Calculated properties

hexagonal WN (No. 187) by r2SCAN => cell volume (2 atoms) 20.36 Å³